First-principles data

compound  symmetry  system  functional  net moment [μB/atom]
rhombohedral FePtNi<sub>2</sub>  R-3m, No. 166  +1% uniaxial strain along [0001]  DFT-PBEsol  1.05